Calculations on AgPd2Ra2 [Immm, #71] with r2SCAN yield a heat of formation of -0.40 eV/atom.
Calculations on FeH7KMg [Cmme, #67] with PBE yield a heat of formation of -0.19 eV/atom.
With r2SCAN+rVV10, we obtain for ThOTe [P4/nmm] a heat of formation of -2.93 eV/atom.
With r2SCAN+rVV10, we obtain for PaS3Tl [Fd-3m, #227] a heat of formation of -1.29 eV/atom.
With r2SCAN+D3, we obtain for calcium hydroxide bromide [P63mc, #186] a heat of formation of -2.22 eV/atom.
Calculations on CsHgBr3 [Pmm2] with r2SCAN+rVV10 yield a heat of formation of -1.18 eV/atom.
Calculations on Al3NbTi2 [P-3m1, #164] with PET-MAD-S 1.6 (machine-learned potential) yield a heat of formation of -0.34 eV/atom.
With PBE, we obtain for ZnAl2S4 [I-4] a heat of formation of -1.02 eV/atom.